Computed values

According to r2SCAN, NaBS₂O₈ (P2/c) (calculated at 300 K) has a lattice thermal conductivity (b) of 0.87 W/(m K). According to r2SCAN+U, AlVMoO₆ (P4₂nm) (calculated at 300 K) has a lattice thermal conductivity of 7.1 W/(m K), an isotopically pure lattice thermal conductivity of 7.2 W/(m K), a lattice thermal conductivity in 100 nm grains of 5.0 W/(m K), a lattice thermal diffusivity of 2.4 mm²/s, an isochoric heat capacity of 2.99 MJ/(m³ K) and a heat capacity weighted anharmonic linewidth percent of frequency of 3.3. According to r2SCAN, La₂NSeF (C2/m) (calculated at 300 K) has a lattice thermal conductivity of 3.5 W/(m K), an isotopically pure lattice thermal conductivity of 3.5 W/(m K), a lattice thermal conductivity in 100 nm grains of 2.6 W/(m K), a lattice thermal diffusivity of 2.1 mm²/s, an isochoric heat capacity of 1.69 MJ/(m³ K) and a heat capacity weighted anharmonic linewidth percent of frequency of 2.0. At the r2SCAN+U level, InGa₂MoO₆ (C2/c) (calculated at 600 K) shows a lattice thermal conductivity of 9.5 W/(m K), an isotopically pure lattice thermal conductivity of 9.5 W/(m K), a lattice thermal conductivity in 100 nm grains of 5.5 W/(m K), a lattice thermal diffusivity of 3.0 mm²/s, an isochoric heat capacity of 3.15 MJ/(m³ K) and a heat capacity weighted anharmonic linewidth percent of frequency of 1.8. According to r2SCAN, Mg₂ZnSb₂ (P3m1) (calculated at 300 K) has a lattice thermal conductivity of 1.3 W/(m K), an isotopically pure lattice thermal conductivity of 1.3 W/(m K), a lattice thermal conductivity in 100 nm grains of 1.1 W/(m K), a lattice thermal diffusivity of 0.81 mm²/s, an isochoric heat capacity of 1.61 MJ/(m³ K) and a heat capacity weighted anharmonic linewidth percent of frequency of 7.0. At the r2SCAN level, paralstonite Ba₀.₅Ca₀.₅CO₃ (calculated at 300 K) shows a lattice thermal conductivity (c) of 1.6 W/(m K). At the r2SCAN level, SrCa4P8 (C2/m) (at 300 K) shows a lattice thermal conductivity (a) of 4.3 W/(m K), a lattice thermal conductivity (b) of 3.6 W/(m K) and a lattice thermal conductivity (c) of 5.1 W/(m K). According to r2SCAN, Ba₂Pd(AsO₄)₂ (C2/m) (calculated at 300 K) has a lattice thermal conductivity (a) of 2.4 W/(m K), a lattice thermal conductivity (b) of 3.3 W/(m K) and a lattice thermal conductivity (c) of 2.3 W/(m K). At the r2SCAN level, ZrO₂ (Pnma) (calculated at 600 K) shows a lattice thermal conductivity of 7.3 W/(m K), an isotopically pure lattice thermal conductivity of 7.3 W/(m K), a lattice thermal conductivity in 100 nm grains of 5.3 W/(m K), a lattice thermal diffusivity of 2.3 mm²/s, an isochoric heat capacity of 3.20 MJ/(m³ K) and a heat capacity weighted anharmonic linewidth percent of frequency of 3.6. According to r2SCAN, Li₂CdSiO₄ (Pnma) (calculated at 600 K) has a lattice thermal conductivity (a) of 2.2 W/(m K), a lattice thermal conductivity (b) of 4.0 W/(m K) and a lattice thermal conductivity (c) of 2.9 W/(m K). According to r2SCAN, Sr₂CuRhO₆ (I4/m) (calculated at 300 K) (remark: metallic, and in good metals electrons carry most of the heat; the lattice part leaves out scattering by electrons, so may be too high) has a lattice thermal conductivity (a) of 2.4 W/(m K), a lattice thermal conductivity (b) of 2.4 W/(m K) and a lattice thermal conductivity (c) of 2.2 W/(m K). At the r2SCAN+rVV10 level, La₂ZrSe₅ (Pnma) (calculated at 300 K) shows a lattice thermal conductivity (a) of 1.2 W/(m K), a lattice thermal conductivity (b) of 2.0 W/(m K) and a lattice thermal conductivity (c) of 1.8 W/(m K).